Computed values

ordered Cs0.5Rb0.5Te (Pmc21) by optB88-vdW => conventional cell volume (8 atoms) 336.5 Å³
LiGa2AlAs2Te2 (Pmc21) by r2SCAN+rVV10 => cell volume 410.9 Å³, number of formula units Z 2, volume per atom 25.68 Å³
Al2Ga2P2AsSb (Cm) by PBEsol => conventional cell volume 366.0 Å³, number of formula units Z 2, volume per atom 22.88 Å³
C11Si (Cm) by PET-OMat-S (machine-learned potential) => unit cell volume (Z = 2) 155.8 Å³
xenotime erbium phosphate by optB86b-vdW => unit-cell volume (Z = 4) 281.5 Å³, volume per atom 11.73 Å³
Sr3MgOs2Si3 (P4/nmm) by PBEsol => unit cell volume (18 atoms) 415.3 Å³
In3B2PAs4 (Imm2) by PET-OMat-S (machine-learned potential) => cell volume 438.0 Å³, number of atoms in the cell 20, volume per atom 21.90 Å³
BeHgS2 (Pmn21) by r²SCAN => cell volume V (Z = 2) 155.2 Å³
Ti2V3Mo (R-3m) by PBEsol => cell volume V (hexagonal axes) 267.9 Å³, number of atoms in the cell 18
UNiGe (Imm2) by r²SCAN => volume of the unit cell 219.7 Å³, number of formula units Z 4
Hf3SnO8 (P-4m2) by PBEsol => volume of the conventional unit cell 131.9 Å³, number of atoms in the cell 12
SrSn4S5 (Immm) by PET-OMAD-S (machine-learned potential) => unit-cell volume (20 atoms) 487.0 Å³